DFT results

Within LDA, Rb6ScAlO6 (Cm) is found to have a volume of the conventional unit cell (28 atoms) of 528.1 Å³ and a volume per atom of 18.86 Å³.
Mg2IrGa (#194) was studied in r²SCAN, where its volume of the conventional unit cell equals 139.0 Å³, its number of atoms in the cell equals 8 and its volume per atom equals 17.37 Å³.
Within r2SCAN+rVV10, CoPdNi4 (#99) is found to have a volume of the conventional unit cell of 67.57 Å³, a number of atoms in the cell of 6 and a volume per atom of 11.26 Å³.
Within MACE-MPA-0 (machine-learned potential), Ge2SiN4 (Cc) is found to have a unit-cell volume of 310.1 Å³ and a number of formula units Z of 4.
Within GGA-PBEsol, Rb2KOCl (#63) is found to have a cell volume V (20 atoms) of 567.3 Å³.
Ba4Ni (#43) was studied in GGA-PBEsol, where its cell volume (40 atoms) equals 1890 Å³.
Within rev-vdW-DF2, HfTe2 (#186) is found to have a volume of the conventional unit cell (6 atoms) of 182.4 Å³.
Ag8In7NbTe8Se8 (C2) was studied in r2SCAN+rVV10, where its volume of the conventional unit cell (Z = 2) equals 1937 Å³ and its volume per atom equals 30.26 Å³.
Within r2SCAN+rVV10, AgNb2Se4 (P3m1) is found to have a volume of the unit cell of 149.2 Å³ and a number of atoms in the cell of 7.
C6F4Cl2 (P21/c) was studied in r2SCAN+D3(BJ), where its unit cell volume equals 363.4 Å³, its number of atoms in the cell equals 24 and its volume per atom equals 15.14 Å³.
Al2SiTe (#122) was studied in HSE, where its cell volume equals 420.7 Å³ and its number of atoms in the cell equals 16.
Within GGA-PBE, MgLi2In (#139) is found to have a conventional cell volume of 151.4 Å³, a number of atoms in the cell of 8 and a volume per atom of 18.93 Å³.
Within GGA-PBEsol, SnGeSi2O8 (P2/m) is found to have a unit cell volume of 113.1 Å³ and a number of formula units Z of 1.
tetragonal PbTiO3 (P4mm) was studied in MACE-MPA-0 (machine-learned potential) (remark: doubtful: it relaxed to a cell whose proportions differ from the given one's by over 8%), where its cell volume V (Z = 1) equals 72.17 Å³.
Within PET-OMAD-S (machine-learned potential), NaMoSO (#160) is found to have a cell volume (hexagonal axes, Z = 3) of 160.0 Å³ and a volume per atom of 13.34 Å³.
Bi2CoO3(SO4) (Pbcm) was studied in r2SCAN+U+rVV10, where its cell volume V equals 597.5 Å³ and its number of atoms in the cell equals 44.